Calculated properties

| formula | space group | theory | result | experiment |
|---|---|---|---|---|
| K3Pd3P2 | R-3m | r2SCAN | NN Pd–P separation 2.34 angstrom; NN K–P separation 3.30 angstrom; distance between nearest potassium atoms 3.56 angstrom | - |
| TaON (tantalum oxide nitride) | I4_1md, #109 | HSE06 | calculated band-gap energy 2.64 eV | TaON (P21/c): band gap = 2.4 eV |